DFT results

Compound	Symmetry	Case	Method	Remark	Result
V3Rh2Ir3	Immm, orthorhombic	-	r2SCAN	-	bulk modulus B 283 GPa
amorphous HfSiO4	-	Fe on Hf's site, mean over sites	HSE06	this method missed its lab check; a learned potential made the glass	vertical charge transition level above the VBM, charge -2 to -1 2.15 eV; vertical CTL (-2 → -1) depth from the CBM 3.78 eV; vertical charge transition level above the VBM, charge -3 to -2 4.47 eV; vertical CTL (-3 → -2) depth from the CBM 1.47 eV
Sr2Ni3PdGe4	P-4m2, tetragonal	-	r2SCAN	-	hyperbolic bandwidth 0.00 eV; average interband dielectric loss factor ε″ over the 800–2500 nm band 40
MgHgZn2Te4	P3m1, trigonal	(11-20) facet, 11.0 Å thin film	r2SCAN	-	surface IP 5.4 eV
LiScW2O8	C2/c, monoclinic	-	r2SCAN	-	calculated minimum direct band gap with spin-orbit coupling 3.85 eV
Y3Pt2Si3	Cmcm, orthorhombic	-	r2SCAN	-	modulus of rigidity (G) 68.7 GPa; Young's modulus E 172 GPa; transverse contraction ratio 0.25; mass per unit volume 7.85 g/cm^3; inverse volume compressibility 113 GPa; AU 0.07
SnGeBi4Te8	P2/m, monoclinic	two-dimensional (2D) nanosheet, 2-layer slab	rVV10	doubtful	hole eff. mass (directional harmonic avg.) 0.425 m₀
CaLaON	P4/mmm, tetragonal	-	r2SCAN	-	calculated band gap Eg 0.4 eV